Simulation summary

With r2SCAN, we obtain for AgAuTeS₃ in P2₁/m, monoclinic a mean vibrational wavenumber of the Ag sublattice of 72 1/cm, a mean vibrational wavenumber of the Au sublattice of 110 1/cm, a mean vibrational wavenumber of the Te sublattice of 115 1/cm and a mean vibrational wavenumber of the S sublattice of 249 1/cm.
With r2SCAN, we obtain for Y₂CuZnAs₂O₂ in P4̄m2, tetragonal a mean vibrational wavenumber of the Y sublattice of 171 1/cm, a mean vibrational wavenumber of the Cu sublattice of 117 1/cm, a mean vibrational wavenumber of the Zn sublattice of 141 1/cm, a mean vibrational wavenumber of the As sublattice of 150 1/cm and a mean vibrational wavenumber of the O sublattice of 433 1/cm.